According to r²SCAN+U, orthorhombic CrGaAg2F8 (Cmmm) has a CBM effective mass of 0.61 mₑ.
According to r²SCAN+D3(BJ), monoclinic C6HBr2N3O6 (C2) (remark: doubtful) has a CBM effective mass of 4.01 mₑ.
According to r²SCAN+U, pyrochlore Ni2Hg2OF6 has a CBM effective mass of 0.44 mₑ.
According to rVV10, CdSnGeO2Br2 (Cm) has a CBM effective mass of 0.45 mₑ.
According to DFT-PBEsol, K4Sn2Ge2As2SbP (Pm) (2 + 2 superlattice) (remark: doubtful: the gap is so narrow that the bands may be inverted) has a CBM effective mass of 0.24 mₑ.
At the mBJ level, monoclinic Sn2Na2O5 (C2/m) shows a CBM effective mass of 0.49 mₑ.
According to r²SCAN+U+rVV10, monoclinic PdMnTl2Br6 (C2/m) has a CBM effective mass of 1.90 mₑ.
At the SCAN level, orthorhombic Mg2PN3 (Cmc21) (ε_biax = +2.4% in the (100) plane) shows a CBM effective mass of 0.38 mₑ.
According to DFT-r2SCAN, tetragonal AuBaF4 (I4/mcm) has a CBM effective mass of 30.00 mₑ.
According to r²SCAN+U+rVV10, monoclinic CoSeO3·H2O (P21/c) has a CBM effective mass of 45.00 mₑ.
At the DFT-r2SCAN level, rhombohedral RhLaSr3O6 (R-3c) shows a CBM effective mass of 4.00 mₑ.
According to r²SCAN+U, monoclinic Mo2CaO4 (Cm) has a CBM effective mass of 5.20 mₑ.
At the r²SCAN+rVV10 level, monoclinic AlYSe3 (Cm) shows a CBM effective mass of 0.57 mₑ.
At the r²SCAN, without spin-orbit coupling, over all directions level, SrTa2Sb2O9 (I4/mmm) shows a CBM effective mass of 0.58 mₑ.
At the r²SCAN+rVV10 level, C12H9BrCl3NO (P-1) shows a CBM effective mass of 19.00 mₑ.
According to r²SCAN+rVV10, triclinic C9H6N2S (P-1) has a CBM effective mass of 2.70 mₑ.